LiV3O4 (P-1) by r²SCAN => cell volume V (16 atoms) 148.0 Å³, volume per atom 9.250 Å³
rhombohedral cesium germanium bromide (#160) by PBEsol => volume of the conventional unit cell (hexagonal axes, Z = 3) 496.0 Å³, volume per atom 33.07 Å³
SnGe₂C (#25) by PBEsol => unit cell volume (4 atoms) 75.79 Å³, volume per atom 18.95 Å³
WMo (P4/mmm) by PET-OMAD-S (machine-learned potential) => volume of the conventional unit cell 93.13 Å³, number of formula units Z 3
BaBiSb2 (P4/mmm) by r²SCAN+rVV10 => unit-cell volume 125.6 Å³, number of atoms in the cell 4
Ba₈AgGa₂ (#12) by r²SCAN+rVV10 => conventional cell volume (Z = 2) 944.0 Å³
Sr2CuO2Cl2 (I4/mmm) by revPBE+D3 => cell volume V (Z = 2) 244.9 Å³
C15 CaAl2 (Fd-3m) by PBE => volume of the unit cell 514.6 Å³, number of formula units Z 8
NaAcPH (P4/nmm) by PBEsol => unit cell volume 160.5 Å³, number of formula units Z 2
Zr2Ag (I4/mmm) by PBEsol => unit cell volume (6 atoms) 123.0 Å³, volume per atom 20.50 Å³
InAl2GaAs2Sb2 (Pm) by PET-OMAD-S (machine-learned potential) => volume of the unit cell 216.6 Å³, number of atoms in the cell 8, volume per atom 27.08 Å³
Ba₂ThTiO₆ (#148) by r²SCAN => unit cell volume (hexagonal axes) 462.6 Å³, number of atoms in the cell 30
Au₂NbSe₂ (#44) by r²SCAN => conventional cell volume (20 atoms) 416.6 Å³, volume per atom 20.83 Å³
ordered Ba₀.₅Ca₀.₅TiO₃ (#25) by rigid-ion Morse (force field) (remark: doubtful) => volume of the conventional unit cell 121.1 Å³, number of atoms in the cell 10
Ti₄VCN₄ (#71) by PET-OMAD-S (machine-learned potential) => volume of the unit cell 184.4 Å³, number of atoms in the cell 20
WRu₂Zn (#225) by r²SCAN => unit-cell volume (Z = 4) 224.5 Å³
Au₂CdSiSe₂STe (#8) by HSE06 => unit cell volume (16 atoms) 424.0 Å³
MgMnO2 (Cm) by PBE (remark: not the ground state) => unit cell volume 89.31 Å³, number of atoms in the cell 8
ordered FeGa₀.₂₅Al₀.₇₅ (#139) by r²SCAN => unit-cell volume 204.3 Å³, number of atoms in the cell 16
PdNi₆Ge₄ (#156) by MACE-MPA-0 (machine-learned potential) => unit-cell volume 146.8 Å³, number of formula units Z 1
Ca₄P₂ClI (#166) by BLYP => volume of the conventional unit cell (hexagonal axes) 700.5 Å³, number of formula units Z 3
zinc-blende SnGe by MS2 => unit cell volume 229.0 Å³, number of formula units Z 4, volume per atom 28.63 Å³
Ba₃Ga₂TiO₈ (#164) by r²SCAN => conventional cell volume 207.6 Å³, number of formula units Z 1
SnSi6C7 (R3m) by PET-MAD-S 1.6 (machine-learned potential) => volume of the unit cell (hexagonal axes, Z = 3) 468.7 Å³
BiPd₂ZrS₆ (#6) by r²SCAN+rVV10 => volume of the conventional unit cell (40 atoms) 872.4 Å³
Mn2CuBe7Al2 (R-3m) by PBEsol => unit cell volume (hexagonal axes, Z = 3) 340.2 Å³
NbV₂Pd₃ (#123) by PBEsol => unit cell volume (Z = 1) 85.98 Å³
Mn3AsN (P-4m2) by r²SCAN => volume of the unit cell 69.15 Å³, number of atoms in the cell 5, volume per atom 13.83 Å³
KLiNb₂O₆ (#38) by SevenNet-l3i5 (machine-learned potential) => unit cell volume 266.9 Å³, number of formula units Z 2
La5KS8 (I-4) by PBEsol => unit cell volume 652.4 Å³, number of formula units Z 2
MgLa₂TiO₆ (#12) by r²SCAN+D3(BJ) => unit cell volume 240.4 Å³, number of formula units Z 2
TaW₂Cr (#216) by r²SCAN => volume of the unit cell 244.8 Å³, number of atoms in the cell 16